First-principles data

PET-OMat-S (machine-learned potential) gives NbTaP2 [Pmm2] a volume of the conventional unit cell (4 atoms) of 64.29 Å³. DFT (PBEsol) predicts that Sn2ZnPbSeS3 [Cm] has a unit cell volume (16 atoms) of 375.8 Å³ and a volume per atom of 23.48 Å³. SevenNet-0 (machine-learned potential) predicts that TiScNa2S4 [P2/m] has a volume of the conventional unit cell (8 atoms) of 155.6 Å³. MACE-MPA-0+D3(BJ) (machine-learned potential) predicts that Sb4S3Se3 [Pmc21] has a unit cell volume of 509.7 Å³, a number of formula units Z of 2 and a volume per atom of 25.48 Å³.